First-principles data

Task: estimate the PBEsol+DMFT at 600 K with a fixed double counting result for Hf3V2C2 (space group I4/mmm) (double counting: fixed, bands: pbesol, kelvin: 600).
Answer: share of the density of states projected onto magnetic ions at the poorer gap edge in dynamical mean-field theory (0 if there is no gap or a wide band sets it) 0.00 % and electronic heat capacity coefficient by DMFT 25.2 mJ/(mol K²)

Q: What does DFT (r2SCAN) give for Rh2FeIn (space group Fm-3m)?
A: The energy above the hull (EAH) is 18 meV per atom, the cohesion energy is 4.84 eV/atom, the D(EF) is 1.02 per eV per atom, the γ_band is 9.60 mJ/(mol K²) and the calculated density is 10.46 g cm⁻³.

Task: estimate the PBEsol+DMFT result for BaMnGa2Ge (space group P4/mmm).
Answer: Sommerfeld coefficient γ 7.135 mJ/(mol K²)

Q: What does DFT (r2SCAN) give for La2PtAg (space group P21/m)?
A: The energy above the hull (EAH) is 0.0 meV per atom, the cohesion energy is 4.89 eV/atom, the D(EF) is 0.86 per eV per atom, the γ_band is 8.08 mJ/(mol K²), the calculated density is 8.84 g cm⁻³ and the formation energy per atom including spin-orbit coupling is -0.780 eV/atom.

Task: estimate the DFT (r2SCAN) result for LiPrSn (space group P6_3mc).
Answer: vib. entropy (50 K) 16.2 J/(mol K), vib. entropy (100 K) 44.1 J/(mol K), vib. entropy (200 K) 83.7 J/(mol K), vib. entropy (298 K) 110.4 J/(mol K), vib. entropy (600 K) 160.5 J/(mol K) and vib. entropy (1000 K) 198.3 J/(mol K)

Task: estimate the PBEsol+DMFT result for LaRhNiSnSb (space group P4/nmm) (-3% (100) biaxial strain).
Answer: Sommerfeld coefficient γ 8.360 mJ/(mol K²)

Task: estimate the r²SCAN+rVV10 result for NbRuTe4 (space group Pmn2_1).
Answer: energy above the hull (EAH) 39 meV per atom, cohesion energy 4.35 eV/atom, D(EF) 0.47 per eV per atom, γ_band 6.66 mJ/(mol K²), calculated density 7.53 g cm⁻³ and formation energy per atom including spin-orbit coupling -0.439 eV/atom

Task: estimate the PBEsol+DMFT result for Hf2WRu (space group P4/mmm).
Answer: Sommerfeld coefficient γ 6.792 mJ/(mol K²)

Task: estimate the DFT (r2SCAN) result for Y2RhPtIn4 (space group Amm2).
Answer: energy above the hull (EAH) 17 meV per atom, cohesion energy 4.43 eV/atom, D(EF) 0.52 per eV per atom, γ_band 9.84 mJ/(mol K²), calculated density 8.88 g cm⁻³ and formation energy per atom including spin-orbit coupling -0.805 eV/atom

Q: What does r²SCAN+rVV10 give for Tl2ScPaTe4 (space group P2/m)?
A: The energy above the hull (EAH) is 37 meV per atom, the cohesion energy is 4.12 eV/atom, the D(EF) is 0.33 per eV per atom, the γ_band is 6.32 mJ/(mol K²), the calculated density is 7.56 g cm⁻³ and the formation energy per atom including spin-orbit coupling is -0.859 eV/atom.

Q: What does DFT (r2SCAN) give for Ca3Ga4Si2 (space group C2/m)?
A: The energy above the hull (EAH) is 0.0 meV per atom, the cohesion energy is 3.56 eV/atom, the D(EF) is 0.26 per eV per atom, the γ_band is 5.49 mJ/(mol K²) and the calculated density is 3.83 g cm⁻³.

As measured, Th3Al2 (P4/mbm) has a density of 9.02 g/cm³ (tetragonal, powder, X-ray density).
Q: What does DFT (r2SCAN) give for Th3Al2 (space group P4/mbm)?
A: The energy above the hull (EAH) is 54 meV per atom, the cohesion energy is 5.25 eV/atom, the D(EF) is 1.26 per eV per atom, the γ_band is 14.90 mJ/(mol K²), the calculated density is 9.05 g cm⁻³ and the formation energy per atom including spin-orbit coupling is -0.269 eV/atom.

Task: estimate the DFT (r2SCAN) result for Ca5YMg6 (space group Immm).
Answer: energy above the hull (EAH) 19 meV per atom, cohesion energy 2.15 eV/atom, D(EF) 0.76 per eV per atom, γ_band 21.6 mJ/(mol K²) and calculated density 1.97 g cm⁻³

Q: What does PET-MAD, harmonic, on a structure that the potential relaxed and DFT didn't give for Y2Mg2O5 (space group P-3m1)?
A: The upper edge divided by lower edge of the lowest-frequency gap in the phonon spectrum computed with a machine-learning force field (1 without a gap) is 1, the MLIP zero-point energy E_ZPE is 65.2 meV per atom and the S_vib (298 K, MLIP) is 164.7 J/(mol K).

Q: What does PET-OMAD-S (machine-learned potential) give for ZrAl2Ga (space group I4/mmm)?
A: The S(298.15 K) is 115.56 J/(mol K).

Measurements on SrSi (CrB type (CaSi isotype), Cmcm) find a density of 3.47 g/cm³ (single crystal, X-ray density).
Q: What does DFT (r2SCAN) give for SrSi (strontium monosilicide) (space group Cmcm)?
A: The energy above the hull (EAH) is 20 meV per atom, the cohesion energy is 3.76 eV/atom, the D(EF) is 0.42 per eV per atom, the γ_band is 1.96 mJ/(mol K²) and the calculated density is 3.45 g cm⁻³.

Q: What does DFT (r2SCAN) give for MnFeB (space group Pnma)?
A: The energy above the hull (EAH) is 43 meV per atom, the cohesion energy is 4.96 eV/atom, the D(EF) is 0.37 per eV per atom, the γ_band is 2.61 mJ/(mol K²) and the calculated density is 7.07 g cm⁻³.

Q: What does DFT (r2SCAN) give for B2 TbCd?
A: The energy above the hull (EAH) is 0.0 meV per atom, the D(EF) is 1.09 per eV per atom, the γ_band is 5.12 mJ/(mol K²), the calculated density is 8.63 g cm⁻³ and the M_tot (excl. 4f) is 0.11 μB per formula unit.

Q: What does DFT (r2SCAN) give for Ba2Ni2Sn2N (space group C2/m)?
A: The energy above the hull (EAH) is 0.0 meV per atom, the cohesion energy is 4.10 eV/atom, the D(EF) is 0.43 per eV per atom, the γ_band is 7.07 mJ/(mol K²), the calculated density is 6.24 g cm⁻³ and the formation energy per atom including spin-orbit coupling is -0.576 eV/atom.

Task: estimate the DFT (r2SCAN) result for BaCaV2O7 (space group Pnma).
Answer: vib. entropy (50 K) 28 J/(mol K), vib. entropy (100 K) 79 J/(mol K), vib. entropy (200 K) 175 J/(mol K), vib. entropy (298 K) 250 J/(mol K), vib. entropy (600 K) 411 J/(mol K) and vib. entropy (1000 K) 543 J/(mol K)

Q: What does r²SCAN+rVV10 give for amorphous Al59Si33Sr8 oxide (remark: a learned potential made the glass)?
A: The vibrational entropy (300 K) is 1.74 k_B per atom and the zero-point energy is 93.4 meV per atom.

Task: estimate the DFT (r2SCAN) result for Pd7Bi2SbAs2 (space group I4/mmm).
Answer: energy above the hull (EAH) 45 meV per atom, cohesion energy 3.79 eV/atom, D(EF) 0.45 per eV per atom, γ_band 12.7 mJ/(mol K²), calculated density 9.92 g cm⁻³ and formation energy per atom including spin-orbit coupling -0.307 eV/atom

Task: estimate the r²SCAN+rVV10 result for melt-quenched amorphous 85.7SiO2·14.3Na2O (remark: a learned potential made the glass).
Answer: vibrational entropy (300 K) 1.96 k_B per atom and zero-point energy 95.9 meV per atom

Q: What does r²SCAN+rVV10 give for Sn3AsSe6 (space group P2_1/m)?
A: The energy above the hull (EAH) is 72 meV per atom, the cohesion energy is 3.29 eV/atom, the D(EF) is 0.32 per eV per atom, the γ_band is 7.5 mJ/(mol K²), the calculated density is 5.79 g cm⁻³ and the formation energy per atom including spin-orbit coupling is -0.322 eV/atom.